Calculated properties

At the r²SCAN+U level, cubic CrLaF6 (space group Fm-3m) shows an effective mass of electrons of 30.00 m0. At the r2SCAN meta-GGA level, rhombohedral Al4Nd3LaO12 (space group R32) shows an effective mass of electrons of 0.87 m0. At the r2SCAN meta-GGA level, monoclinic NdHF10B2 (space group P2_1/m) shows an effective mass of electrons of 3.70 m0. At the r2SCAN meta-GGA level, orthorhombic SnPb4Se5 (space group Immm) (remark: doubtful) shows an effective mass of electrons of 0.13 m0. At the r²SCAN+rVV10 level, orthorhombic GaGeI3 (space group Cmcm) shows an effective mass of electrons of 0.35 m0. At the PBEsol+D3 level, rhombohedral CaSb2S4 (space group R-3m) shows an effective mass of electrons of 0.23 m0. At the r2SCAN meta-GGA level, Ag2CaSnSe4 (space group I-42m) shows an effective mass of electrons of 0.18 m0. According to DFT-LDA, rhombohedral LiTePSe (space group R3m) (remark: doubtful: the gap is so narrow that the bands may be inverted) has an effective mass of electrons of 0.07 m0. At the DFT (PBEsol) level, tetragonal SnSe (space group I4/m) shows an effective mass of electrons of 0.42 m0. According to r2SCAN meta-GGA, monoclinic ZnBeNaAs2 (space group C2/m) has an effective mass of electrons of 0.41 m0. At the mTASK level, orthorhombic InBAl4P2Sb4 (space group Pmm2) (1/1 superlattice) (remark: doubtful: the gap is so narrow that the bands may be inverted) shows an effective mass of electrons of 0.29 m0. At the MS0 level, AgHg2ScSe3S (space group Cm) shows an effective mass of electrons of 0.22 m0. According to TASK, Nb3TeBr7 (space group P3m1) has an effective mass of electrons of 2.06 m0. According to rVV10, C6H3F3 (space group C2/c) (at 2 GPa) has an effective mass of electrons of 2.66 m0. At the r2SCAN meta-GGA level, tetragonal BiGa2Ir4Nb4Sb (space group I-4) (remark: doubtful) shows an effective mass of electrons of 0.27 m0. At the r²SCAN+rVV10 level, orthorhombic Pu2AgCsS4 (space group Cmcm) shows an effective mass of electrons of 6.50 m0. According to r2SCAN meta-GGA, triclinic CrAl2S4 (space group P-1) has an effective mass of electrons of 0.76 m0. At the r²SCAN+D4 level, hexagonal Mg6SeS5 (space group P-62m) shows an effective mass of electrons of 0.42 m0. At the r²SCAN+U level, trigonal Co2NiBaCl8 (space group P-3) shows an effective mass of electrons of 14.00 m0. According to r2SCAN meta-GGA, tetragonal SnF4 (space group I4_1/a) has an effective mass of electrons of 0.55 m0. According to r2SCAN meta-GGA, trigonal Be2LiK3H8 (space group P-3m1) has an effective mass of electrons of 0.64 m0. According to r2SCAN meta-GGA, BaSr2Ge3O9 (space group P-1) has an effective mass of electrons of 0.44 m0. According to r²SCAN+rVV10, monoclinic C18H12F2O6 (space group P2_1/c) has an effective mass of electrons of 3.90 m0. At the r²SCAN+rVV10 level, trigonal ZrLi2Br6 (space group P-31m) shows an effective mass of electrons of 3.70 m0.